Computed values

compound, space group, method, result
CaCoIr, Imma, r2SCAN meta-GGA, unit-cell volume 202.8 Å³; number of formula units Z 4
TiSi₃O₈, Cmmm, rigid-ion Morse (force field), cell volume V (Z = 2) 212.6 Å³
NaBeAs, P4/nmm, PET-OMat-S+D3(BJ) (machine-learned potential), unit cell volume 98.92 Å³; number of formula units Z 2
LuCoMnSi₂, I4̄m2, DFT (PBEsol), conventional cell volume (Z = 2) 142.3 Å³
La₂AgCuSi₂, P6̄m2, vdW-DF-cx, cell volume 132.8 Å³; number of formula units Z 1
CsTl₂NbTe₃Se, Cm, PET-OMat-S (machine-learned potential), cell volume 644.1 Å³; number of formula units Z 2
Ba₂SrSi₆, R3̄, vdW-DF-C09, conventional cell volume (hexagonal axes) 661.4 Å³; number of atoms in the cell 27
NpO(AsO₄), C2/c, r2SCAN meta-GGA, unit cell volume 449.4 Å³; number of formula units Z 4